DFT results

Compound; Space group; System; Method; Volume [Å³/atom]
Sc3N; P63/mmc; -; r2SCAN meta-GGA; 18.2
ScY₂; P-62m; -; r2SCAN meta-GGA; 30.7
Ba₁₆CuGa₄N₁₆Zn₃; Pmmm; -; optB86b-vdW; 22.0
CaLiNp₂O₈; C2/m; -; r2SCAN meta-GGA; 13.7
HfMnTi; Imma; -; r2SCAN meta-GGA; 17.6
Al₄BeSc₅; P4/mmm; -; r2SCAN meta-GGA; 18.6
S₂Se₅TeZr₄; P3m1; (0001) plane strained biaxially by -0.75%; rev-vdW-DF2; 24.7
Bi₂CuO₇V; P-1; -; r²SCAN+U; 13.7
AsHKRb; Cm; -; r²SCAN+rVV10; 33.6
Co₆Ta₇ μ phase; -; -; r2SCAN meta-GGA; 14.1
CoGe₃Sc; Cmmm; -; r2SCAN meta-GGA; 16.8
Ca₂Pb₄Se₃Te₃; Pmmm; m/n superlattice, m = 1, n = 1; SevenNet-0 (machine-learned potential); 31.9
ordered W₀.₅Mo₀.₅Ge₂; P4/mmm; -; r2SCAN meta-GGA; 15.1
PtS₅Se₅Ti₄; P3m1; -; r²SCAN+rVV10; 20.7
Cl₆OSZr; P2₁/c; -; r²SCAN+rVV10; 27.7
CaF₆Hg; R-3; -; r2SCAN meta-GGA; 15.4